With r2SCAN meta-GGA, we obtain for NiRh<sub>2</sub>Al<sub>3</sub> [P4/mmm] a width of hyperbolic range of 0.00 eV and a mean interband ε2 from 800 to 2500 nm of 30.
Calculations on Mg<sub>3</sub>CuAg<sub>2</sub>In<sub>3</sub> [P-62m] with r2SCAN meta-GGA yield a width of hyperbolic range of 0.00 eV and a mean interband ε2 from 800 to 2500 nm of 58.
With r²SCAN+rVV10, we obtain for InSnSe [I4/mmm] a width of hyperbolic range of 0.00 eV and a mean interband ε2 from 800 to 2500 nm of 25.
Calculations on Y<sub>3</sub>Mg<sub>2</sub>Ir<sub>2</sub>PdZn [Amm2] with r2SCAN meta-GGA yield a width of hyperbolic range of 0.00 eV and a mean interband ε2 from 800 to 2500 nm of 41.
Calculations on Sr2Pt3CuSi4 [P-4m2] with r2SCAN meta-GGA yield a width of hyperbolic range of 0.00 eV and a mean interband ε2 from 800 to 2500 nm of 37.
With r2SCAN meta-GGA, we obtain for TiTa<sub>4</sub>Nb [P-3m1] a width of hyperbolic range of 0.00 eV and a mean interband ε2 from 800 to 2500 nm of 35.
With r2SCAN meta-GGA, we obtain for V<sub>2</sub>AuC [R-3m] a width of hyperbolic range of 0.00 eV and a mean interband ε2 from 800 to 2500 nm of 33.
With r2SCAN meta-GGA, we obtain for Y<sub>2</sub>TiPt<sub>3</sub>Al<sub>4</sub> [P-4m2] a width of hyperbolic range of 0.00 eV and a mean interband ε2 from 800 to 2500 nm of 37.